Calculated properties

Formula, Symmetry, Theory, Total spin moment [μB/formula unit]
Ge3SiO8, P-4, DFT (r2SCAN), 0.00